Task: estimate the r2SCAN+rVV10 result for BaZnBi2 (I4/mmm).
Answer: integrated solar absorptance A_sol of an optically flat surface 51 %, LSPR quality factor −ε′/ε″ (λ = 532 nm) 0.00, reflectivity at 532 nm 41 %, light transmittance τ_v of a layer of thickness 10 nm under daylight illumination 34 % and variation of reflectance R with polarisation at 532 nm 3 points

Q: What does self-consistent phonons (a learned potential corrected by r2SCAN, on DFT's structure as the potential relaxed it when warm) give for Re6Sn2Se11 (R-3c) (temperature: 300)?
A: The static ω_min in the supercell (SCPH, r2SCAN-corrected ML potential, T = 300 K) is 9 cm⁻¹, the SCPH static frequency of the lowest cell-doubling phonon at room temperature with an r2SCAN-corrected MLIP is 9 cm⁻¹, the static SCPH frequency of the lowest zone-center optical mode at room temperature using an r2SCAN-corrected MLIP is 16 cm⁻¹, the lowest optical phonon frequency at q = 0 in the static limit, if the mode is polar, at room temperature from SCPH with a machine-learned potential corrected to r2SCAN is 16 cm⁻¹, the anharmonicity measure σ at room temperature from SCPH with an r2SCAN-corrected potential is 0.19 and the equilibrium volume at room temperature (SCPH, r2SCAN-corrected MLIP) is 23.05 Å³/atom.

Task: estimate the DFT (r2SCAN) result for TiZrO4 (P2/c).
Answer: V_avg (vs. Li, lower cutoff 0.05 V) 0.58 V, Li storage capacity down to 0.05 V 621 mAh/g and ΔV/V (Li half-cell, discharged to 0.05 V) 66 %

Q: What does DFT (PBE) give for dolomite CaMgC2O6 (R-3)?
A: The calculated band-gap energy is 5.09 eV.

Task: estimate the r2SCAN+U result for Ti2NiO5 (Cmc21).
Answer: net magnetization 0.00 μB/atom

Q: What does DFT (PBE) give for AlInMgO4 (R3m) (remark: doubtful: it includes the strain energy of another functional's geometry)?
A: The E_form is -2.33 eV atom⁻¹.

Q: What does G0W0@r2SCAN give for LaCu2O4 (C2/c) (start: r²SCAN)?
A: The splitting between majority- and minority-spin conduction band minima in r²SCAN-based G0W0 is 0.00 eV and the quasiparticle spin splitting of the VB edge in r²SCAN-based G_0W_0 is 0.00 eV.

Task: estimate the DFT (PBE) result for MoCrF6 (R-3).
Answer: maximum magnetic moment on an individual atom 2.26 μB, saturation magnetisation μ_0M_s 0.00 T and E(lowest non-FM order) − E(FM) -12 meV per magnetic atom

Q: What does r2SCAN+D3 give for Ti2N2BrCl (Pmm2)?
A: The atomic volume is 17.4 Å³/atom.

Task: estimate the r2SCAN+rVV10 result for AsSeBr (P3m1).
Answer: calculated band-gap energy 1.23 eV

Q: What does DFT (r2SCAN) give for Cr2VSi (Fm-3m)?
A: The bulk modulus B is 188 GPa.

Q: What does DFT (r2SCAN) give for Ba2Na3KO4 (Cmme)?
A: The E_form is -1.77 eV atom⁻¹.